Calculated properties

hybrid DFT (HSE06) predicts that strontium peroxide (SrO₂) (space group I4/mmm) has a net moment of 0.00 μB per atom.